- trigonal Cu3Cd3S2Se4 [P-3m1]: PBEsol+DMFT electronic heat capacity coefficient γ 10.80 mJ/(mol K²)